{"formula": "Mo5P4Te2", "sg": "No. 160", "case": "spin-orbit: if heavy", "xc": "Ziman's formula (on r2SCAN's electron-phonon coupling, with PBEsol's spin-orbit correction)", "r2SCAN phonon-limited temperature coefficient of resistivity α at 300 K with any correction for spin-orbit coupling [% per K]": 0.402}
{"formula": "WNb3", "sg": "No. 225", "xc": "Ziman's formula (on r2SCAN's electron-phonon coupling, with PBEsol's spin-orbit correction)", "r2SCAN phonon-limited temperature coefficient of resistivity α at 300 K with any correction for spin-orbit coupling [% per K]": 0.364}
{"formula": "GaTa2C MAX phase", "sg": "No. 194", "xc": "Ziman's formula (on r2SCAN's electron-phonon coupling, with PBEsol's spin-orbit correction)", "r2SCAN phonon-limited temperature coefficient of resistivity α at 300 K with any correction for spin-orbit coupling [% per K]": 0.390}
{"formula": "TcTa3", "sg": "No. 123", "case": "spin-orbit: if heavy", "xc": "Ziman's formula (on r2SCAN's electron-phonon coupling, with PBEsol's spin-orbit correction)", "r2SCAN phonon-limited temperature coefficient of resistivity α at 300 K with any correction for spin-orbit coupling [% per K]": 0.360}